Crystal  Symmetry  Functional  Mean LO phonon frequency ω_LO [meV]
Ba3Si2P4  C2/c  r2SCAN+rVV10 and r2SCAN  23
MgSb4Se7  P-3m1  r2SCAN+rVV10 and r2SCAN  21
Al2SeO6  Pnnm  DFT (r2SCAN)  96
gallium antimonate  Cmmm  DFT (r2SCAN)  74
cuprous sulfide  P4_32_12  DFT (r2SCAN)  27
Bi2GeSe4  R-3m  r2SCAN+rVV10 and r2SCAN  16
zinc-blende gallium antimonide  F-43m  r2SCAN+rVV10 and r2SCAN  29
sulvanite copper niobium sulfide  -  DFT (r2SCAN)  52
arsenopyrite-type FeAsSe  -  DFT (r2SCAN)  42
Ba2BiScO6  Fm-3m  DFT (r2SCAN)  59
ZnMoN2  P6_3/mmc  DFT (r2SCAN)  31